Calculated properties

With r2SCAN, we obtain for CuAu-ordered CuInS2 (space group P-4m2) a unit cell volume (4 atoms) of 84.87 Å³.

With LDA, we obtain for AlBP2 (space group R3m) a unit cell volume (hexagonal axes) of 185.8 Å³, a number of formula units Z of 3 and a volume per atom of 15.49 Å³.

Calculations on Si (space group Pm-3m) with PBEsol yield a unit cell volume (1 atom) of 15.83 Å³ and a volume per atom of 15.83 Å³.

Calculations on Zr2Ta2MoC5 (space group Imm2) with PET-OMat-S (machine-learned potential) yield a unit cell volume of 233.6 Å³ and a number of formula units Z of 2.

Calculations on ordered LaHg$_{1.5}$Zn$_{0.5}$ (space group P6/mmm) with r2SCAN yield a unit cell volume (12 atoms) of 309.0 Å³.

With r2SCAN+rVV10, we obtain for CsHgRuCl6 (space group P312) a unit cell volume (9 atoms) of 287.6 Å³.

Calculations on KAuO2 (space group C2/m) with PBEsol yield a unit cell volume (Z = 2) of 132.0 Å³.

Calculations on Ge$_5$SnN$_8$ (space group Pm) with vdW-DF-C09 yield a unit cell volume of 183.9 Å³ and a number of formula units Z of 1.

With PET-MAD-S 1.6 (machine-learned potential), we obtain for ordered KSnP$_{0.5}$Sb$_{0.5}$ (space group P3m1) a unit cell volume of 197.8 Å³ and a number of atoms in the cell of 6.

With r2SCAN+rVV10, we obtain for SnRb$_2$Te$_2$Se (space group P$\bar{1}$) a unit cell volume (Z = 2) of 488.9 Å³.

Calculations on InSi$_2$TaO$_8$ (space group I$\bar{4}$m2) with SevenNet-0 (machine-learned potential) yield a unit cell volume (24 atoms) of 262.6 Å³ and a volume per atom of 10.94 Å³.

With r2SCAN, we obtain for VHf$_4$C$_5$ (space group R$\bar{3}$m) a unit cell volume (hexagonal axes) of 352.7 Å³ and a number of formula units Z of 3.

With Tersoff (force field), we obtain for SiGe (space group Cm) a unit cell volume of 510.6 Å³, a number of formula units Z of 12 and a volume per atom of 21.27 Å³.

With r2SCAN, we obtain for Re$_4$WN (space group P3m1) a unit cell volume of 79.56 Å³ and a number of formula units Z of 1.

Calculations on Bi$_2$In$_2$CuAg (space group F222) with HSE06 (remark: doubtful: it relaxed to a cell whose proportions differ from the given one's by over 8%) yield a unit cell volume of 572.9 Å³ and a number of atoms in the cell of 24.

With PBEsol, we obtain for InLuS$_2$ (space group R3m) a unit cell volume (hexagonal axes, 12 atoms) of 281.9 Å³.

With OFR2, we obtain for RhIrSi$_2$ (space group P2$_1$/m) a unit cell volume (Z = 2) of 110.7 Å³.

With optB88-vdW, we obtain for SnGe$_3$O$_8$ (space group P2) a unit cell volume of 123.5 Å³ and a number of formula units Z of 1.

With PBEsol, we obtain for AlAuCdO$_4$ (space group R3m) a unit cell volume (hexagonal axes, 21 atoms) of 259.7 Å³.

With PBE, we obtain for AlInScN$_3$ (space group P3m1) a unit cell volume (6 atoms) of 66.34 Å³.

Calculations on ordered In$_{0.6}$Al$_{0.4}$P$_{0.4}$As$_{0.6}$ (space group R3m) with HSE06 yield a unit cell volume (hexagonal axes) of 751.9 Å³ and a number of atoms in the cell of 30.

With r2SCAN, we obtain for ordered LiGa$_{0.5}$Al$_{0.5}$O$_2$ (space group C2/m) a unit cell volume (16 atoms) of 134.5 Å³.

With r2SCAN, we obtain for Ag$_2$PdLi$_2$ (space group R$\bar{3}$m) a unit cell volume (hexagonal axes, 15 atoms) of 231.2 Å³ and a volume per atom of 15.41 Å³.

With PET-OMat-S+D3(BJ) (machine-learned potential), we obtain for γ-Si3N4 (space group Fd-3m) a unit cell volume (56 atoms) of 462.9 Å³.

Calculations on ordered Hf$_{0.75}$Ti$_{0.25}$Se$_2$ (space group C2/m) with PET-OMAD-S (machine-learned potential) yield a unit cell volume (24 atoms) of 562.1 Å³.

Calculations on Mg3V2O8 (space group Cmce) with PBEsol yield a unit cell volume (52 atoms) of 573.2 Å³ and a volume per atom of 11.02 Å³.

Calculations on Al$_3$Ru$_2$Ca (space group P4/mmm) with HSE06 yield a unit cell volume (6 atoms) of 98.01 Å³.

With rVV10, we obtain for CuBO$_2$ (space group C2/c) a unit cell volume (Z = 4) of 177.8 Å³ and a volume per atom of 11.11 Å³.

Calculations on SiGeO4 (space group P21/c) with r2SCAN yield a unit cell volume of 102.6 Å³ and a number of formula units Z of 2.

With r2SCAN, we obtain for MgAl3GeN5 (space group P21) a unit cell volume (Z = 8) of 872.0 Å³.

Calculations on Sn$_2$Sr$_3$Eu$_2$P$_6$ (space group Pbam) with PBE+U yield a unit cell volume (Z = 2) of 703.3 Å³.

Calculations on Nb$_3$Ta$_5$C$_8$ (space group R$\bar{3}$m) with PBEsol yield a unit cell volume (hexagonal axes) of 526.6 Å³, a number of formula units Z of 3 and a volume per atom of 10.97 Å³.